{"compound": "NbRu2Ir", "space_group": "P4/mmm", "method": "DFT (LDA)", "unit-cell volume [Å³]": 56.52, "number of atoms in the cell": 4}
{"compound": "TiLi2", "space_group": "P6/mmm", "method": "BEEF-vdW", "volume of the conventional unit cell (3 atoms) [Å³]": 49.92}
{"compound": "Al2PAs", "space_group": "R3m", "method": "GFN1-xTB (tight binding)", "volume of the conventional unit cell (hexagonal axes) [Å³]": 257.3, "number of formula units Z": 3, "volume per atom [Å³]": 21.44}
{"compound": "In2Ga2N3As", "space_group": "Pm", "method": "DFT-r2SCAN", "volume of the unit cell (Z = 1) [Å³]": 143.7}
{"compound": "Si3GeO8", "space_group": "P1", "method": "rigid-ion Morse (force field)", "cell volume [Å³]": 226.6, "number of formula units Z": 1}
{"compound": "ZrFe5Si3", "space_group": "P4/mmm", "method": "DFT-r2SCAN", "unit cell volume (Z = 1) [Å³]": 117.1, "volume per atom [Å³]": 13.01}
{"compound": "B2 ScPt", "space_group": "Pm-3m", "method": "DFT-r2SCAN", "cell volume V (Z = 1) [Å³]": 35.48}
{"compound": "VMoSiGe3", "space_group": "Cm", "method": "PET-OMat-S (machine-learned potential)", "cell volume [Å³]": 351.8, "number of atoms in the cell": 24}
{"compound": "C36H26Cl2N2O8", "space_group": "P-1", "method": "r2SCAN+rVV10", "volume of the conventional unit cell (Z = 1) [Å³]": 723.7, "volume per atom [Å³]": 9.780}
{"compound": "HoCo2Si2", "space_group": "I4/mmm", "method": "r2SCAN+rVV10", "unit cell volume (10 atoms) [Å³]": 141.4}
{"compound": "SrCu2Si2", "space_group": "I4/mmm", "method": "DFT-r2SCAN", "unit cell volume [Å³]": 172.5, "number of formula units Z": 2, "volume per atom [Å³]": 17.25}
{"compound": "ThFeSi", "space_group": "P4/nmm", "method": "DFT-r2SCAN", "conventional cell volume (Z = 2) [Å³]": 115.1}
{"compound": "chalcopyrite silver indium selenide", "space_group": "I-42d", "method": "DFT-r2SCAN", "volume of the unit cell [Å³]": 449.3, "number of formula units Z": 4, "volume per atom [Å³]": 28.08}
{"compound": "Sc4Ir3Pd", "space_group": "P4/mmm", "method": "DFT-r2SCAN", "volume of the conventional unit cell (8 atoms) [Å³]": 134.8}
{"compound": "Ba2Fe2O5 (dibarium ferrite)", "space_group": "P4/mmm", "method": "DFT-PBEsol", "remark": "not the ground state; doubtful", "unit cell volume (Z = 1) [Å³]": 119.5}
{"compound": "Hf2Sn", "space_group": "Cmcm", "method": "PET-OMAD-S (machine-learned potential)", "cell volume V (Z = 4) [Å³]": 250.7, "volume per atom [Å³]": 20.90}
{"compound": "La2LuScO6", "space_group": "Cm", "method": "SevenNet-l3i5 (machine-learned potential)", "volume of the conventional unit cell [Å³]": 316.4, "number of atoms in the cell": 20}
{"compound": "Na8(O2)(PO4)2", "space_group": "P-1", "method": "DFT-PBEsol", "volume of the conventional unit cell (20 atoms) [Å³]": 269.6}
{"compound": "TlFeCr2O8", "space_group": "C2/m", "method": "r2SCAN+U", "unit cell volume (Z = 2) [Å³]": 373.2}
{"compound": "Rb3KTe2", "space_group": "P-4m2", "method": "r2SCAN+rVV10", "unit cell volume [Å³]": 295.7, "number of formula units Z": 1}
{"compound": "NiAs-type nickel(II) sulfide", "method": "r2SCAN+rVV10", "conventional cell volume [Å³]": 52.13, "number of formula units Z": 2}
{"compound": "MnCo4Al2In", "space_group": "Pmmm", "method": "PET-OMat-S (machine-learned potential)", "cell volume (8 atoms) [Å³]": 100.7}
{"compound": "Mn2PdZn9", "space_group": "C2/m", "method": "DFT-r2SCAN", "cell volume V [Å³]": 337.2, "number of formula units Z": 2}
{"compound": "ScRu2C2", "space_group": "Pbcm", "method": "DFT-r2SCAN", "volume of the unit cell [Å³]": 226.6, "number of atoms in the cell": 20}